formula; space group; functional; mean Bader basin volume V_Bader of Ba [Å³]; mean Bader basin volume V_Bader of Cu [Å³]; mean Bader basin volume V_Bader of F [Å³]
Cu6Ba4F19; No. 197; r2SCAN+U; 23.4; 9.2; 13.8